First-principles data

- Sr15SnW8O40 in P1: r²SCANh unit cell volume (64 atoms) 886.4 Å³